First-principles data

## K6Si2O7 in #14, at T = 300 K
r²SCAN results
volumetric heat capacity at constant volume: 1.93 MJ/(m³ K)

## LiAlB2O5 in #15, at T = 300 K
r²SCAN results
volumetric heat capacity at constant volume: 2.14 MJ/(m³ K)

## BaZn2(PO4)2 in #14, at T = 300 K
r²SCAN results
volumetric heat capacity at constant volume: 1.93 MJ/(m³ K)

## alpha-quartz BeF2 in P3121, at 300 K
r²SCAN results
volumetric heat capacity at constant volume: 2.54 MJ/(m³ K)